DFT results

Within GGA-PBEsol, Ir2AlB (space group Cmcm) is found to have a cell volume (16 atoms) of 193.9 Å³.
Within HSE06 hybrid DFT, cubic Bi₂Sn₂O₇ is found to have a unit cell volume (88 atoms) of 1191 Å³.
La2CuPtO6 (space group C2/m) was studied in r2SCAN+U, where its unit cell volume equals 252.6 Å³, its number of atoms in the cell equals 20 and its volume per atom equals 12.63 Å³.
Within r2SCAN+rVV10, Cs2CoVSe4 (space group Fddd) is found to have a cell volume (Z = 8) of 2020 Å³ and a volume per atom of 31.56 Å³.
Within r2SCAN meta-GGA, trigonal BaMn₂N₂ (space group #143) is found to have a unit cell volume of 259.5 Å³ and a number of formula units Z of 3.
SrSn3 (space group Pm-3m) was studied in PBE+D3(BJ), where its volume of the unit cell (Z = 1) equals 113.4 Å³ and its volume per atom equals 28.35 Å³.
B1 NbC was studied in GGA-PBE, where its volume of the conventional unit cell (Z = 4) equals 90.11 Å³.
Within r2SCAN+rVV10, ScBN2 (space group P3m1) is found to have a conventional cell volume (4 atoms) of 41.67 Å³.
triclinic Ti₂P₄TeSe₁₁ (space group #1) was studied in r2SCANh, where its cell volume V equals 543.6 Å³, its number of atoms in the cell equals 18 and its volume per atom equals 30.20 Å³.
Within PET-OMat-S (machine-learned potential), trigonal InGa₅P₃As₃ (space group #157) is found to have a unit cell volume of 278.3 Å³, a number of formula units Z of 1 and a volume per atom of 23.19 Å³.
tetragonal MnFe₂Si (space group #131) was studied in r2SCAN meta-GGA, where its unit cell volume equals 172.9 Å³ and its number of atoms in the cell equals 16.
Within GGA-PBEsol, tetragonal LiZn₂ScSe₄ (space group #121) is found to have a volume of the conventional unit cell (16 atoms) of 380.7 Å³.
tetragonal SeMoO₆ (space group #123) was studied in PET-MAD-S 1.6 (machine-learned potential), where its unit cell volume equals 100.4 Å³ and its number of atoms in the cell equals 8.
Within r2SCAN meta-GGA, monoclinic NbV₃O₈ (space group #8) is found to have a unit cell volume of 289.9 Å³, a number of formula units Z of 2 and a volume per atom of 12.08 Å³.
BaPt4Au8 (space group I4/mmm) was studied in r2SCAN meta-GGA, where its cell volume (Z = 2) equals 489.6 Å³.
Within PET-OMat-S (machine-learned potential), tetragonal TaCuAl (space group #129) is found to have a unit cell volume (6 atoms) of 93.90 Å³.
tetragonal La₃Pd₂ (space group #139) was studied in r2SCAN meta-GGA (remark: doubtful: it relaxed to a cell whose proportions differ from the given one's by over 8%), where its volume of the unit cell equals 280.3 Å³ and its number of formula units Z equals 2.
Within r2SCAN+D4, β-InSe is found to have a unit cell volume of 239.6 Å³ and a number of atoms in the cell of 8.
hexagonal CsSr₂AsCl₂ (space group #187) was studied in GGA-PBE, where its unit-cell volume (6 atoms) equals 211.7 Å³ and its volume per atom equals 35.29 Å³.
hexagonal AlCo₃Ge₂ (space group #191) was studied in MACE-MPA-0 (machine-learned potential), where its volume of the conventional unit cell equals 82.95 Å³ and its number of atoms in the cell equals 6.
tetragonal Ni₃RhPt₁₂ (space group #123) was studied in r2SCAN meta-GGA, where its volume of the conventional unit cell (Z = 1) equals 231.5 Å³.
monoclinic In₄Nb₇Mo₅O₂₄ (space group #6) was studied in r2SCAN meta-GGA, where its cell volume equals 602.0 Å³ and its number of formula units Z equals 1.
monoclinic Cs₂RbCr₃Se₆ (space group #8) was studied in HSE06 hybrid DFT, where its cell volume (Z = 2) equals 621.8 Å³.
rhombohedral GeSi₇ (space group #160) was studied in PET-OMAD-S (machine-learned potential), where its unit-cell volume (hexagonal axes, 24 atoms) equals 487.6 Å³.